HfPd$_6$Al$_5$ [Immm] / DFT (r2SCAN) / ε$_1$ at 633 nm: -3.6 / imaginary part of the dielectric function at 633 nm: 14
Bi2Sb2Te3Se3 [R3m] / r2SCAN+rVV10 / shear modulus μ: 20.0 GPa / Young modulus: 49.6 GPa / Poisson ratio: 0.24 / calculated density: 6.86 g/cm3 / bulk modulus B: 29.2 GPa / universal anisotropy factor A$_U$: 1.6
Sm$_{11}$Ni$_4$In$_9$ [Cmmm], neutral nickel-site vacancy (V$_\text{Ni}$), Ni-rich / DFT (r2SCAN) / formation energy E$_f$: 0.8 eV
Ac$_6$PuO$_{12}$ [R$\bar{3}$] / r2SCAN+U / saturation magnetization: 0.067 T
KCrV2O7 [P2/c] / r2SCAN+U (remark: without scattering by spins) / a-axis lattice thermal conductivity κ$_{lat}$ at 300 K (r2SCAN+U, phonon BTE): 1.33 W/(m·K) / κ$_{lat}$,b (300 K, BTE, r²SCAN+U): 4.60 W/(m·K) / lattice thermal conductivity along the c axis at 300 K (BTE, r2SCAN+U): 5.86 W/(m·K) / lattice thermal conductivity along the most conductive direction at 300 K (BTE, r2SCAN+U): 5.86 W/(m·K) / average κ$_L$ at 300 K without isotope scattering (r2SCAN+U, phonon BTE): 3.90 W/(m·K)
Co$_2$CuGe [I4/mmm] / DFT (r2SCAN) / Co-site V$_{zz}$: 1.69 ×10²¹ V/m² / asymmetry parameter of the electric field gradient at Co: 0.00 / Co quadrupolar coupling constant C$_Q$ (absolute value): 17.1 MHz / maximum cobalt nuclear quadrupole resonance (NQR) frequency: 3.67 MHz / Cu-site V$_{zz}$: -0.53 ×10²¹ V/m² / asymmetry parameter of the electric field gradient at Cu: 0.00
monoclinic HfO2 [P21/c], interstitial F / hybrid DFT (HSE06) (remark: F_i(+1) can rearrange into a lower defect; the host may rearrange around F_i(0); F_i can rearrange into a lower defect) / (+/0) defect level above the top of the valence band: 0.52 eV / (+/0) defect level below the bottom of the conduction band: 5.17 eV
Ca$_2$AgBiS$_4$ [Fmm2], hydrogen in an interstitial position (H$_\text{i}$) / r2SCAN with HSE06 band edges / (+/0) defect level above the top of the valence band: 1.31 eV / (+/0) defect level below the bottom of the conduction band: 0.00 eV
NaCuO [I4/mmm], at 300 K / DFT (r2SCAN) / cubic anharmonicity of the forces at classical thermal amplitudes as a percentage of the harmonic term: 23 / Γ$_{4ph}$ as a percentage of Γ$_{total}$ for heat-carrying phonons: 9 / coherence contribution to lattice thermal conductivity in percent: 5
B1 SrO, at 16 GPa / DFT (r2SCAN) / CBM effective mass: 0.48 m_e [observed: SrO (Fm-3m) at ambient pressure: electron mass 0.77 m_e (polaron, Hall mobility)]
Ba8PtP2 [C2/m] / DFT (r2SCAN) / D(E$_F$): 0.47 per eV per atom
Rb$_3$P$_2$Br$_9$ [P$\bar{3}$m1] / r2SCAN+rVV10 / cell volume per atom: 31 Å3/atom
Rb$_2$Ni$_3$S$_4$(1 1 0) surface [Fmmm], 7.5 Å film / r2SCAN+rVV10 (remark: doubtful: it includes the strain energy of another functional's geometry) / surface energy: 1.0 J/m²
Fe$_{0.85}$B$_{0.15}$ metallic glass / DFT (r2SCAN) (remark: a learned potential made the glass) / mass density (ρ): 7.419 g/cm3 / average coordination number: 12.224 / average nearest-neighbor bond length: 2.500 Å / formation energy: 0.064 eV/atom
ZnGeO$_3$ ilmenite, zinc-on-germanium antisite (Zn$_\text{Ge}$) / hybrid DFT (HSE06) / (0/-) defect level above the top of the valence band: 1.23 eV / (0/-) defect level below the bottom of the conduction band: 3.19 eV / (-/2-) defect level above the top of the valence band: 1.63 eV / (-/2-) defect level below the bottom of the conduction band: 2.79 eV
CuTa2O6 [P-1] / DFT (r2SCAN) / isochoric specific heat capacity (298 K): 0.321 J/(g K)